MPB, on r2SCAN+rVV10 with the gap of HSE06 predicts that CuAlGeSiN$_4$ in Pc, no. 7 has a minimum wavelength for anomalous GVD in a waveguide of 584 nm.